Calculated properties

crystal	symmetry	theory	result
cubic Mg3Sb2	Pn-3m, No. 224	DFT-PBEsol	volume of the conventional unit cell 286.4 Å³; number of formula units Z 2
monoclinic CrFe5	C2/m, No. 12	DFT-r2SCAN	unit cell volume (Z = 2) 142.2 Å³
tetragonal Pd3Si	I4/mcm, No. 140	DFT-r2SCAN	volume of the unit cell 228.6 Å³; number of atoms in the cell 16
rhombohedral Ge2SSe	R-3m, No. 166	DFT-PBE	conventional cell volume (hexagonal axes, 12 atoms) 256.3 Å³; volume per atom 21.35 Å³
tetragonal HfNi12Zn3	P4/mmm, No. 123	DFT-r2SCAN	cell volume V (Z = 1) 182.7 Å³
monoclinic CdGe2O7Sn	C2, No. 5	MACE-MPA-0 (machine-learned potential)	volume of the unit cell 294.6 Å³; number of atoms in the cell 22
orthorhombic CdHgSe3Zn	Imm2, No. 44	Stillinger-Weber (force field)	volume of the unit cell (Z = 2) 313.0 Å³
elpasolite-type AlF6NaRb2	-	DFT-PBEsol	conventional cell volume (Z = 4) 575.6 Å³; volume per atom 14.39 Å³
orthorhombic SSeZn2	Pmc21, No. 26	DFT-r2SCAN	conventional cell volume (8 atoms) 168.8 Å³
tetragonal Rh3Sn	I4/mmm, No. 139	DFT-r2SCAN	unit-cell volume (Z = 4) 241.3 Å³
Zr3AlC	Pm-3m	LAK	unit-cell volume (5 atoms) 94.58 Å³
Sr5(PO4)3Cl	P63/m	r2SCAN+rVV10	unit cell volume 600.6 Å³; number of atoms in the cell 42; volume per atom 14.30 Å³
cubic Mg3O4Zn	P-43m, No. 215	DFT-PBE	volume of the unit cell (8 atoms) 97.88 Å³
monoclinic B5Li2MnO10	P21/c, No. 14	r2SCAN+U	conventional cell volume (72 atoms) 725.8 Å³
rhombohedral BeCl6GeK2	R3, No. 146	r2SCAN+SOC	unit cell volume (hexagonal axes, Z = 3) 933.6 Å³
trigonal Ge3SnTe4	P3m1, No. 156	rVV10	unit cell volume (8 atoms) 266.9 Å³
Cs4Cu2PBi	Amm2	DFT-PBEsol	unit cell volume 571.0 Å³; number of formula units Z 2
hexagonal NbNi2Sn	P63/mmc, No. 194	DFT-r2SCAN	volume of the conventional unit cell (Z = 2) 118.7 Å³
hexagonal Hf2IrMn3	P63/mmc, No. 194	DFT-r2SCAN	unit-cell volume (12 atoms) 190.9 Å³
CdZn3O4	Amm2	PET-OMat-S+D3(BJ) (machine-learned potential)	cell volume (16 atoms) 220.2 Å³; volume per atom 13.76 Å³
weberite-type O7TaY3	C2221, No. 20	DFT-PBEsol	unit-cell volume 576.5 Å³; number of formula units Z 4; volume per atom 13.10 Å³
hexagonal SeTeW	P-6m2, No. 187	PBE+D3(BJ)	unit cell volume 131.8 Å³; number of atoms in the cell 6
CsHgSeF	C2/m	DFT-HSE06	unit cell volume 585.0 Å³; number of formula units Z 4
orthorhombic GeNiPdSi	Pmm2, No. 25	PET-OMat-S (machine-learned potential)	unit cell volume 55.56 Å³; number of atoms in the cell 4